With DFT-HSE06, we obtain for electrons in the conduction band of tetragonal Ho2Be2SiO7 in P-421m a peak τ-scaled power factor σS²/τ at 300 K of 3.0 ×10¹⁰ W/(m K² s), a peak τ-scaled power factor σS²/τ at 600 K of 8.0 ×10¹⁰ W/(m K² s) and a peak τ-scaled power factor σS²/τ at 900 K of 13 ×10¹⁰ W/(m K² s).
With HSE06+SOC, we obtain for electrons in the conduction band of palmierite (K2Pb(SO4)2) a peak τ-scaled power factor σS²/τ at 300 K of 11 ×10¹⁰ W/(m K² s), a peak τ-scaled power factor σS²/τ at 600 K of 12 ×10¹⁰ W/(m K² s) and a peak τ-scaled power factor σS²/τ at 900 K of 10 ×10¹⁰ W/(m K² s).